Computed values

Compound, Space group, Case, Method, Remark, Result, observed
CaHfTiIr2, I-4m2, -, r²SCAN, -, mean Bader charge on calcium atoms 1.42 e; mean Bader charge on hafnium atoms 1.48 e; mean Bader charge on titanium atoms 1.37 e; mean Bader charge on iridium atoms -2.13 e, -
CoCrS3, P21/m, at 300 K, r²SCAN, -, median group velocity of heat-carrying phonons along the direction of lowest thermal conductivity 2.1 km s⁻¹; median τ of heat-carrying phonons along the direction of lowest κ 25 ps, -
Al2SrTe2Se2, Cccm, evaluated at temperature T = 300 K, r²SCAN+rVV10, -, median heat-carrier speed in the most thermally conductive direction 1.5 km s⁻¹; median lifetime of heat-carrying phonons along the direction of highest thermal conductivity 5.4 ps, -
GaIn15Ag16Se16S16(20-3) surface, C2, -, r²SCAN, -, surface formation energy 0.4 J m⁻², -
AuHfN, Pmmn, -, r²SCAN, -, DOS at the Fermi level 0.15 per eV per atom, -
Au5SrBa5, C2/m, -, r²SCAN, -, principal EFG component Vzz at the Sr site -0.53 ×10²¹ V/m²; EFG asymmetry parameter η at the Sr site 0.73; magnitude of the Sr quadrupole coupling constant 3.91 MHz; highest Sr NQR frequency 0.622 MHz, -
Rh6CaGe3Sb, P-6m2, -, r²SCAN, -, R at λ = 450 nm 48 %; R at λ = 550 nm 50 %; R at λ = 633 nm 56 %; R at λ = 650 nm 57 %, -
sulvanite-type copper tantalum telluride, -, -, r²SCAN+rVV10, without LO-TO splitting, maximum zone-center phonon frequency (no LO-TO splitting) 226 cm-1, -
Sr5P3F, P63/mcm, -, r²SCAN with spin–orbit coupling, -, "conductivity-to-relaxation-time ratio (undoped, a direction, 900 K) 0.0027 ×10¹⁸ per Ω m s; intrinsic electrical conductivity in the c direction divided by the relaxation time at 900 K 0.0086 ×10¹⁸ per Ω m s", -
Sn4Ca4SrBa3, Pm, -, WC, doubtful: it includes the strain energy of another functional's geometry, mixing energy relative to BaCaSn and SrCaSn in the Pnma structure 2.136 meV atom⁻¹, -
TiAg8S6, Pna21, -, r²SCAN, -, mean Ag Bader volume 19.2 Å³; mean Ti Bader volume 10.0 Å³; mean S Bader volume 23.2 Å³, -
Fe3Y4B6, C2/m, -, r²SCAN, -, mean Y Bader volume 16.9 Å³; mean Fe Bader volume 19.9 Å³; mean B Bader volume 9.0 Å³, -
Ag2LaBa, Pmn21, -, r²SCAN, -, R at λ = 450 nm 44 %; R at λ = 550 nm 48 %; R at λ = 633 nm 51 %; R at λ = 650 nm 52 %, -
SnGa2MgO6, P-3m1, -, PET-OMat-S+D3(BJ) (machine-learned potential), -, elastic stiffness constant C11 29.06 GPa; elastic stiffness constant C12 325.7 GPa; elastic stiffness constant C13 40.28 GPa; elastic stiffness constant C33 50.21 GPa; elastic stiffness constant C44 -523.7 GPa, -
Fe2NiZnN, Cmmm, -, r²SCAN, -, total magnetic moment per atom 0.0 μ_B/atom, -
BiScO4, Cmmm, -, MN12-SX, -, strong-absorption onset (α = 10 μm⁻¹) 3.516 eV; reflectivity R(λ = 589 nm) 14.52 %; optical constant n at 589 nm 2.231; imaginary refractive index (589 nm) 0.000; optical constant n at 193 nm 2.185; imaginary refractive index (193 nm) 0.497, -
K2Zn(H2P2O7)2·2H2O, P-1, -, r²SCAN, -, principal EFG component Vzz at the K site -1.84 ×10²¹ V/m²; EFG asymmetry parameter η at the K site 0.36; magnitude of the K quadrupole coupling constant 2.68 MHz; highest K NQR frequency 1.37 MHz; principal EFG component Vzz at the Zn site -0.65 ×10²¹ V/m²; EFG asymmetry parameter η at the Zn site 0.72, -
Sn2NbHf6, P-62m, -, r²SCAN, -, occupation n_5p per Sn atom 3.1; mean energy of the filled tin 5p states measured from the Fermi level -2.99 eV, -
cubic HfRu (110)/cubic barium stannate (110) stack, -, -, r²SCAN+rVV10, -, minimum interfacial distance 2.00 Å; interface dipole Δ -0.0616 eV, -
Pt12PdHf3, P4/mmm, -, r²SCAN, -, "L* (CIELAB colour) 81; CIELAB a* 1; CIELAB yellow-blue coordinate b* 3; CIE 1976 a,b chroma 3", -
mercuric telluride, P3221, -, r²SCAN+rVV10, -, effective mass of electrons in the (001) plane 0.42 mₑ; conduction-band effective mass along c 0.22 mₑ, "HgTe (cubic, F-43m): electron mass = 0.03 m_e; HgTe (zincblende, F-43m): electron mass = 0.028 m_e"
CdNi4Tb, F-43m, -, r²SCAN, -, non-4f contribution to the total magnetic moment 0.64 μB per formula unit; μ₀M (excl. 4f moments) 0.088 T; percent spin polarization at the Fermi level excluding 4f moments -32, -
TiYRbS4, P21/m, -, r²SCAN+rVV10, -, m*_DOS (electrons) 4.2 mₑ; CB effective density of states at room temperature 2.2e+20 cm⁻³; spacing of the two lowest CBs 0.05 eV; hole effective mass 1.4 mₑ; hole DOS mass mdh 3.1 mₑ; effective DOS Nv (T = 300 K) 1.4e+20 cm⁻³, -
Al2Ta3TiC2, P3m1, -, r²SCAN, -, average interband contribution to Im(ε) in the 800–2500 nm range 26, -
In2Ga6Se7S, P3m1, +1% biaxial strain in the (0001) plane, r²SCAN-L, -, calculated band gap 0.8 eV, -
MnMg3O4, Pm-3m, temperature: 300, r²SCAN+U, without scattering by spins, "r2SCAN+U Boltzmann-transport lattice thermal conductivity κl along the highest-κ direction at room temperature 23.96 W/m-K; κl,avg (300 K, isotopically pure, BTE, r²SCAN+U) 24.60 W/m-K; r2SCAN+U phonon thermal conductivity in the a direction at room temperature from Boltzmann transport theory 23.96 W/m-K; lattice contribution to the thermal conductivity along b at room temperature (Peierls–Boltzmann equation, r2SCAN with a Hubbard U correction) 23.96 W/m-K; c-axis lattice thermal conductivity at room temperature from the Boltzmann transport equation with r2SCAN+U 23.96 W/m-K", -
SnMgGd, I4/mmm, gap: HSE06, "r²SCAN, with independent particles", -, thickness for OD 3 at 193 nm 53 nm; 193 nm refractive index (RI) of the film 0.91; film extinction coefficient at 193 nm 2.15, -
rhombohedral PdCoO2 (0001)/cubic calcium fluoride (111) stack, -, -, r²SCAN+rVV10, -, minimum interfacial distance 2.17 Å; interface dipole Δ 1.02 eV, -
Ir2CaSr3O9(101) surface, P21/c, "terminated by O over Sr3O and, on the other side, terminated by 3 O over CaIr2", r²SCAN, -, mean specific surface energy 1.22 J m⁻²; average isotropic surface stress (positive = tensile) 1.3 N/m, -
Ni3Y2P4, P-4m2, -, r²SCAN, -, dNN(Ni–P) 2.23 Å; dNN(Y–Ni) 2.91 Å, -
CaSr2P4, Fdd2, hole transport, HSE06 with spin–orbit coupling, -, maximum PF/τ at room temperature 16 ×10¹⁰ W/(m K² s); maximum PF/τ at 600 K 26 ×10¹⁰ W/(m K² s); maximum PF/τ at 900 K 32 ×10¹⁰ W/(m K² s), -
cesium magnesium triiodide, P63/mmc, -, r²SCAN+rVV10 shifted to the HSE06 gap, -, index of refraction at 589 nm for light polarized perpendicular to the c-axis 1.99; index of refraction along c at a wavelength of 589 nm 1.98, -